DFT results

When Mg$_{30}$NiMnO$_{32}$ (space group P4/mmm, no. 123) is calculated with r²SCAN+U, the energy above hull is 4 meV/atom and the density is 3.76 g/cm³.

We ran r²SCAN+rVV10 on K$_{2}$CaCeTe$_{4}$ (space group P2/m, no. 10) and found that its energy above hull is 34 meV/atom, its cohesive energy is 3.84 eV/atom, its density is 4.41 g/cm³ and its formation energy with spin-orbit coupling is -1.536 eV/atom.

We ran r²SCAN on CsKMo$_{3}$O$_{10}$ (space group P$\bar{1}$, no. 2) and found that its energy above hull is 0.0 meV/atom, its cohesive energy is 5.34 eV/atom and its density is 4.05 g/cm³.

When Ca$_{3}$Ga (space group P2$_{1}$/m, no. 11) is calculated with r²SCAN, the energy above hull is 71 meV/atom, the cohesive energy is 2.52 eV/atom and the density is 2.26 g/cm³.

When EuB$_{2}$Se$_{4}$ (space group I422, no. 97) is calculated with r²SCAN, the energy above hull is 36 meV/atom, the cohesive energy is 4.32 eV/atom and the density is 5.25 g/cm³.

We ran r²SCAN on ordered Rb$_{0.5}$K$_{0.5}$BH$_{4}$ (space group R$\bar{3}$m, no. 166) and found that its energy above hull is 1 meV/atom, its cohesive energy is 3.18 eV/atom and its density is 1.66 g/cm³.

We ran r²SCAN+rVV10 on Cs$_{2}$TeI$_{2}$Cl$_{4}$ (space group I4/mmm, no. 139) and found that its energy above hull is 18 meV/atom, its cohesive energy is 2.73 eV/atom, its density is 4.07 g/cm³ and its formation energy with spin-orbit coupling is -1.369 eV/atom.

We ran r²SCAN on La$_{3}$PuO$_{7}$ (space group Cmcm, no. 63) and found that its energy above hull is 0.0 meV/atom, its cohesive energy is 6.77 eV/atom, its density is 7.24 g/cm³ and its formation energy with spin-orbit coupling is -3.630 eV/atom.

When BiGeSbO$_{6}$ (space group P$\bar{3}$1c, no. 163) is calculated with r²SCAN, the energy above hull is 3 meV/atom, the cohesive energy is 4.48 eV/atom, the density is 7.23 g/cm³ and the formation energy with spin-orbit coupling is -1.548 eV/atom.

When Ag2MnSnS4 (space group Pmn21) is calculated with r²SCAN, the energy above hull is 5 meV/atom, the cohesive energy is 3.53 eV/atom, the density is 4.55 g/cm³ and the formation energy with spin-orbit coupling is -0.524 eV/atom. When it is measured, the density is 4.574 g/cm³ (agmantinite, orthorhombic, calculated from X-ray cell).

When ZnNiMnO(PO4)2 (space group Pnma) is calculated with r²SCAN+U, the energy above hull is 50 meV/atom and the density is 4.03 g/cm³.

We ran r²SCAN on InRhTeO6 (space group P-31c) and found that its energy above hull is 0.0 meV/atom, its cohesive energy is 4.30 eV/atom, its density is 6.96 g/cm³ and its formation energy with spin-orbit coupling is -1.280 eV/atom.

We ran r²SCAN+U on KCoRhF$_{6}$ (space group P312, no. 149) and found that its energy above hull is 6 meV/atom and its density is 3.69 g/cm³.

We ran r²SCAN+rVV10 on LiSr$_{3}$Bi$_{2}$H (space group Pnma, no. 62) and found that its energy above hull is 0.0 meV/atom, its cohesive energy is 3.14 eV/atom, its density is 5.67 g/cm³ and its formation energy with spin-orbit coupling is -1.000 eV/atom.

When Cs2NaZrOF5 (space group I4mm) is calculated with r²SCAN, the energy above hull is 11 meV/atom, the cohesive energy is 4.91 eV/atom and the density is 4.56 g/cm³.

We ran r²SCAN on Cs$_{4}$Rb$_{2}$AuO (space group Cm, no. 8) and found that its energy above hull is 56 meV/atom, its cohesive energy is 1.79 eV/atom, its density is 2.89 g/cm³ and its formation energy with spin-orbit coupling is -0.469 eV/atom.

We ran r²SCAN+U on TlCuInF$_{6}$ (space group Imma, no. 74) and found that its energy above hull is 29 meV/atom, its density is 5.34 g/cm³ and its formation energy with spin-orbit coupling is -2.288 eV/atom.

We ran r²SCAN+rVV10 on C$_{10}$H$_{16}$CuIN$_{4}$Se$_{2}$ (space group C2/c, no. 15) and found that its energy above hull is 183 meV/atom, its cohesive energy is 4.33 eV/atom, its density is 2.29 g/cm³ and its formation energy with spin-orbit coupling is -0.076 eV/atom.

When C$_{4}$H$_{14}$Cl$_{2}$N$_{2}$O (space group C2/c, no. 15) is calculated with r²SCAN+rVV10, the energy above hull is 106 meV/atom, the cohesive energy is 3.88 eV/atom and the density is 1.48 g/cm³.

When AgPuF6 (space group P-31c) is calculated with r²SCAN+U, the energy above hull is 96 meV/atom and the density is 5.30 g/cm³.

When K$_{2}$CeSbSe$_{4}$ (space group P2/m, no. 10) is calculated with r²SCAN+rVV10, the energy above hull is 17 meV/atom, the cohesive energy is 3.88 eV/atom, the density is 4.54 g/cm³ and the formation energy with spin-orbit coupling is -1.392 eV/atom.

We ran r²SCAN+rVV10 on ordered CsMgSb$_{0.5}$As$_{0.5}$ (space group P4mm, no. 99) and found that its energy above hull is 15 meV/atom, its cohesive energy is 2.63 eV/atom, its density is 4.30 g/cm³ and its formation energy with spin-orbit coupling is -0.794 eV/atom.

When Ca2PbHfO6 (space group P21/c) is calculated with r²SCAN, the energy above hull is 15 meV/atom, the cohesive energy is 5.83 eV/atom, the density is 7.10 g/cm³ and the formation energy with spin-orbit coupling is -2.768 eV/atom.

We ran r²SCAN on CuS3Br (space group Pmna) and found that its energy above hull is 42 meV/atom, its cohesive energy is 2.98 eV/atom and its density is 3.51 g/cm³.

When K$_{4}$CuZn$_{3}$F$_{12}$ (space group I4/mmm, no. 139) is calculated with r²SCAN+U, the energy above hull is 6 meV/atom and the density is 4.04 g/cm³.

When HgIrF$_{6}$ (space group R$\bar{3}$, no. 148) is calculated with r²SCAN, the energy above hull is 0.0 meV/atom, the cohesive energy is 3.25 eV/atom, the density is 7.36 g/cm³ and the formation energy with spin-orbit coupling is -1.666 eV/atom.

We ran r²SCAN on TmRuF$_{7}$ (space group P2$_{1}$/m, no. 11) (remark: 4f levels left out) and found that its energy above hull is 0.0 meV/atom, its density is 5.26 g/cm³ and its net moment without 4f moments is 0.00 μB per formula unit.

When LiBa$_{2}$PaS$_{5}$ (space group Cmc2$_{1}$, no. 36) is calculated with r²SCAN+rVV10, the energy above hull is 18 meV/atom, the cohesive energy is 5.23 eV/atom, the density is 4.74 g/cm³ and the formation energy with spin-orbit coupling is -2.089 eV/atom.

We ran r²SCAN on KBaRhO3 (space group C2/m) and found that its energy above hull is 27 meV/atom, its cohesive energy is 4.55 eV/atom and its density is 5.18 g/cm³.

We ran r²SCAN on TlY(SO$_{4}$)$_{2}$ (space group P$\bar{3}$m1, no. 164) and found that its energy above hull is 23 meV/atom, its cohesive energy is 4.95 eV/atom, its density is 3.92 g/cm³ and its formation energy with spin-orbit coupling is -2.030 eV/atom.

When Ba2CuWO6 (space group I4/mmm) is calculated with r²SCAN+U, the energy above hull is 4 meV/atom and the density is 7.61 g/cm³.

When platinum(III) bromide (space group R$\bar{3}$, no. 148) is calculated with r²SCAN+rVV10, the energy above hull is 0.0 meV/atom, the cohesive energy is 2.96 eV/atom, the density is 6.72 g/cm³ and the formation energy with spin-orbit coupling is -0.310 eV/atom. In the lab, it shows a cohesive energy of 2.67 eV per atom (heats of formation), a density of 6.504 g/cm³ and a formation enthalpy of -120.9 kJ/mol (298 K).